DFT results

r2SCAN+rVV10 predicts that orthorhombic InBiAg2S4 (space group Pmn21) has a single-crystal elastic constant C11 of 107 GPa, a single-crystal elastic constant C12 of 47.8 GPa, a single-crystal elastic constant C13 of 50.7 GPa, a single-crystal elastic constant C22 of 43.7 GPa, a single-crystal elastic constant C23 of 23.4 GPa and a single-crystal elastic constant C33 of 57.5 GPa.
r2SCAN meta-GGA predicts that monoclinic SnZnAu4 (space group P2/m) has a single-crystal elastic constant C11 of 104 GPa, a single-crystal elastic constant C12 of 96.2 GPa, a single-crystal elastic constant C13 of 103 GPa, a single-crystal elastic constant C22 of 111 GPa, a single-crystal elastic constant C23 of 106 GPa and a single-crystal elastic constant C33 of 183 GPa.
r2SCAN meta-GGA gives tetragonal Co3Mn (space group I4/mmm) a single-crystal elastic constant C11 of 347 GPa, a single-crystal elastic constant C12 of 62.3 GPa, a single-crystal elastic constant C13 of 143 GPa, a single-crystal elastic constant C33 of 271 GPa, a single-crystal elastic constant C44 of 140 GPa and a single-crystal elastic constant C66 of 68.4 GPa.
r2SCAN+rVV10 gives triclinic Cs(C2HO4)(C2H2O4)·2H2O (space group P-1) a single-crystal elastic constant C45 of 0.2 GPa, a single-crystal elastic constant C46 of -0.4 GPa and a single-crystal elastic constant C56 of 0.5 GPa.